Task: estimate the r²SCAN result for Ga₄Ag₂Sc₃ in C2/m, no. 12.
Answer: unscreened plasma energy of free electrons 3.47 eV, least unscreened plasma energy over polarisations 3.11 eV, lowest plasmon 13.46 eV, plasmonic quality −ε1/ε2 at 633 nm 0.02, sunlight absorbed by an opaque piece 45 % and daylight through a 10 nm film 28 %

Task: estimate the r2SCAN+U result for PbV₂P₄O₁₄ in P1̄, no. 2.
Answer: elastic constant (C45) 16.6 GPa, elastic constant (C46) 8.9 GPa and elastic constant (C56) 14.4 GPa

Q: What does r2SCAN+rVV10 give for PtBa₂Ge in R3m, no. 160?
A: The elastic constant (C11) is 54.6 GPa, the elastic constant (C12) is 26.0 GPa, the elastic constant (C13) is 4.3 GPa, the elastic constant (C33) is 22.3 GPa, the elastic constant (C44) is 1.6 GPa and the elastic constant (C14) is 0.9 GPa.

Task: estimate the r²SCAN result for NiCu2Al2 in C2/c.
Answer: volume 12.2 Å³ per atom

Q: What does HSE give for a Hf_In-Fᵢ pair in bixbyite In₂O₃ in Ia3̄, no. 206 (remark: Hf_In–F_i can rearrange into a lower defect; F_i can rearrange into a lower defect)?
A: The binding energy (positive if they attract) (Hf_In(+1) + F_i(0) → Hf_In–F_i(+1)) is 0.48 eV and the binding energy (positive if they attract) (Hf_In(+1) + F_i(-1) → Hf_In–F_i(0)) is 0.76 eV.

Q: What does r²SCAN give for Pt2ZnIn in I4/mmm?
A: The colour CIELAB (L*) is 74, the colour CIELAB (a*) is 10, the colour CIELAB (b*) is -1 and the colour CIELAB (C*) is 10.

Task: estimate the r²SCAN result for Ag₃CuSc₂ in P4mm, no. 99.
Answer: theoretical band gap 0.00 eV

Task: estimate the TASK result for Ba2AsTaO6 in Fm-3m.
Answer: mean electron mass 0.75 electron masses

Q: What does r2SCAN+rVV10 give for La₄As₃F in Cmmm, no. 65?
A: The elastic constant (C44) is 28.4 GPa, the elastic constant (C55) is 52.5 GPa and the elastic constant (C66) is 25.4 GPa.

Task: estimate the r²SCAN result for Cu₂PdMg₆ in Immm, no. 71.
Answer: states at the Fermi level 0.38 per eV per atom

Q: What does r²SCAN give for TiSrSi₃O₉ in P6̄c2, no. 188?
A: The mean electron mass is 5.60 electron masses.

Task: estimate the PBE0 result for ordered In₀.₂₅Ga₀.₇₅P in Pm, no. 6 (under 3 GPa pressure).
Answer: lowest optical phonon at the zone centre (negative if imaginary) 60.21 cm⁻¹

Task: estimate the r²SCAN result for SnTa₅ in Cmmm, no. 65.
Answer: elastic constant (C44) 115 GPa, elastic constant (C55) 106 GPa and elastic constant (C66) 37.2 GPa

Q: What does r2SCAN+U give for NpGaCaCl₆ in P3̄1c, no. 163?
A: The sizes of spin moments (with spin-orbit coupling, Np) is 3.57 μB and the net spin moment (with spin-orbit coupling) is 3.88 μB per formula unit.

Q: What does r²SCAN give for Au₂Ca₆N₃Cl in P3̄m1, no. 164?
A: The electron density of states mass is 1.0 m_e, the effective density of conduction states at 300 K is 2.5e+19 per cm³, the distance to the next conduction band is 0.20 eV, the hole mass is 7.1 m_e, the hole density of states mass is 23 m_e and the effective density of valence states at 300 K is 2.8e+21 per cm³.

Task: estimate the r²SCAN result for GaSc₄SiO in Cmcm, no. 63.
Answer: magnetisation 0.086 T and spin polarisation at Fermi level 72 %